First-principles data

| Formula | Symmetry | System | Functional | Result |
|---|---|---|---|---|
| Hf3P2 | Pnma | neutral P vacancy, site 4c at 0.47 0.25 0.82, P-rich | r2SCAN | unrelaxed formation energy 4.79 eV |
| NiCu₇ | Fm3̄m | neutral missing nickel atom, in the nickel-rich limit | r2SCAN | unrelaxed formation energy 1.27 eV; change of net moment 0.0 μB |
| AgInW₂O₈ | P2/c | neutral missing silver atom, in the silver-rich limit | r2SCAN | unrelaxed formation energy 1.49 eV |
| NiPd₄ | I4/mmm | neutral missing nickel atom, in the nickel-rich limit | r2SCAN | unrelaxed formation energy 1.17 eV; change of net moment -0.7 μB |
| Cu₃(AsO₄)₂ | P1̄ | neutral missing oxygen atom, Wyckoff 2i, x = 0.14, y = 0.66, z = 0.64, oxygen-rich growth | r2SCAN | unrelaxed formation energy 2.64 eV; change of net moment 0.0 μB |